Within r²SCAN, a neutral O vacancy (site 4 of 6) in CuGaSn3O8 (space group Cm) (26-atom cell) is found to have a mean outward shift of the defect site's first shell of neighbours of -0.067 Å and a largest shift of a host atom of 0.158 Å. The neutral Ti vacancy in Ba2LaTi2O7 (barium lanthanum titanium oxide) (space group I4/mmm, #139) (24-atom cell) was studied in PBEsol, where its mean outward shift of the defect site's first shell of neighbours equals 0.150 Å and its largest shift of a host atom equals 0.398 Å. Within r²SCAN, the neutral Co vacancy in intermetallic Sc2IrCo (space group Fm-3m, #225) (32-atom cell) is found to have a mean outward shift of the defect site's first shell of neighbours of -0.012 Å and a largest shift of a host atom of 0.022 Å. Neutral C on the N site (next to 2 Cr and 4 Ti) in Ti4CrCN4 (space group C2/m, #12) (30-atom cell) was studied in PBEsol (remark: not the ground state), where its mean outward shift of the defect site's first shell of neighbours equals -0.031 Å and its largest shift of a host atom equals 0.077 Å. Within r²SCAN, the neutral Ti vacancy (site 2 of 5) in intermetallic Ti7WCu8 (space group Amm2, #38) (32-atom cell) is found to have a mean outward shift of the defect site's first shell of neighbours of -0.069 Å and a largest shift of a host atom of 0.349 Å. Within r²SCAN, neutral Ag on the P site (3-fold site) in Ca3Ag2Zn2P4 (calcium silver zinc phosphide) (space group P-3m1, #164) (33-atom cell) is found to have a mean outward shift of the defect site's first shell of neighbours of 0.110 Å and a largest shift of a host atom of 0.131 Å. A neutral Pt vacancy (next to 10 Cu and 2 Pt) in Pt3Cu5 (space group Cmmm) (32-atom cell) was studied in r²SCAN, where its mean outward shift of the defect site's first shell of neighbours equals -0.047 Å and its largest shift of a host atom equals 0.074 Å. Within r²SCAN, neutral S on the Ti site in InMnTiS3 (indium manganese titanium sulfide) (space group Cmcm, #63) (36-atom cell) (remark: not the ground state; doubtful) is found to have a mean outward shift of the defect site's first shell of neighbours of 0.088 Å and a largest shift of a host atom of 0.461 Å. The neutral Sr vacancy (next to 4 Ge and 3 Ir) in Sr2IrGe (strontium iridium germanide) (space group Amm2, #38) (32-atom cell) was studied in PBEsol, where its mean outward shift of the defect site's first shell of neighbours equals 0.097 Å and its largest shift of a host atom equals 0.346 Å. Within r²SCAN, the neutral Ti vacancy (site 2 of 2) in Ti3VC3 (titanium vanadium carbide) (space group Cmcm, #63) (28-atom cell) is found to have a mean outward shift of the defect site's first shell of neighbours of 0.056 Å and a largest shift of a host atom of 0.087 Å. Within r²SCAN, the neutral Pt vacancy (site 1 of 4) in intermetallic V2Pt9Zn (space group P4/mmm, #123) (48-atom cell) is found to have a mean outward shift of the defect site's first shell of neighbours of -0.050 Å and a largest shift of a host atom of 0.098 Å. The neutral Zn vacancy in ordered Hg0.75Zn0.25S (space group P-43m, #215) (32-atom cell) was studied in r²SCAN, where its mean outward shift of the defect site's first shell of neighbours equals -0.075 Å and its largest shift of a host atom equals 0.126 Å. Within r²SCAN+rVV10, neutral Mo on the S site (site 2 of 2) in ordered MoSSe0.5Te0.5 (space group R3m, #160) (24-atom cell) is found to have a mean outward shift of the defect site's first shell of neighbours of -0.108 Å and a largest shift of a host atom of 0.134 Å. Within r²SCAN, the neutral Pt vacancy (5-fold site) in Ca2RuPt3Si4 (calcium ruthenium platinum silicide) (space group P-4m2, #115) (30-atom cell) is found to have a mean outward shift of the defect site's first shell of neighbours of -0.178 Å and a largest shift of a host atom of 0.268 Å. Within r²SCAN, a neutral Pt vacancy (next to 6 Au and 6 Pt) in Pt5Au4 (space group I4/mmm) (27-atom cell) is found to have a mean outward shift of the defect site's first shell of neighbours of -0.049 Å and a largest shift of a host atom of 0.127 Å. Within HSE06, the neutral O vacancy (site 3 of 4) in Lu2ZnO4 (lutetium zinc oxide) (space group C2/m, #12) (28-atom cell) is found to have a mean outward shift of the defect site's first shell of neighbours of -0.346 Å and a largest shift of a host atom of 0.540 Å. Within r²SCAN, neutral Sb on the Cu site in Ti5CuSb2 (titanium copper antimonide) (space group C2/c, #15) (32-atom cell) is found to have a mean outward shift of the defect site's first shell of neighbours of 0.083 Å and a largest shift of a host atom of 0.093 Å. Within PBEsol, the neutral Sc vacancy (16-fold site) in intermetallic ScFe3 (space group R-3m, #166) (36-atom cell) is found to have a mean outward shift of the defect site's first shell of neighbours of -0.026 Å and a largest shift of a host atom of 0.158 Å. Within PBEsol, neutral Mn on the Ni site (site 1 of 5) in intermetallic VMnNi14 (space group P4/mmm, #123) (32-atom cell) is found to have a mean outward shift of the defect site's first shell of neighbours of 0.008 Å and a largest shift of a host atom of 0.017 Å. Neutral Zr on the Si site (14-fold site) in ordered Zr0.5Ti0.5Ge0.5Si1.5 (space group C222_1, #20) (36-atom cell) was studied in r²SCAN (remark: doubtful: the result may have an error that comes from the set-up or the analysis), where its mean outward shift of the defect site's first shell of neighbours equals 0.033 Å. Neutral Zr on the Pd site (site 4 of 4) in Zr2Pd9Ge (zirconium palladium germanide) (space group P4/mmm, #123) (24-atom cell) was studied in r²SCAN, where its mean outward shift of the defect site's first shell of neighbours equals 0.065 Å and its largest shift of a host atom equals 0.197 Å. Within r²SCAN, the neutral Pt vacancy (4-fold site) in SrPt4ZnSb (strontium platinum zinc antimonide) (space group P-1, #2) (42-atom cell) is found to have a mean outward shift of the defect site's first shell of neighbours of -0.001 Å and a largest shift of a host atom of 0.072 Å.